First-principles data

## SrCuAu (space group P63/mmc, hexagonal)
r2SCAN results
unit cell volume: 142.3 Å³
number of atoms in the cell: 6
volume per atom: 23.72 Å³

## HfScCu (space group P4/mmm, tetragonal)
r2SCAN results
volume of the conventional unit cell: 113.5 Å³
number of atoms in the cell: 6
volume per atom: 18.91 Å³